First-principles data

monoclinic Sr6PdAg2 intermetallic (space group P21/c, no. 14) by r²SCAN -> resistivity times mean free path along worst axis 48.3 ×10⁻¹⁶ Ω m²
orthorhombic CuCd(AsO4)(OH) (space group Pnma, no. 62) by r²SCAN -> computed band gap 1.26 eV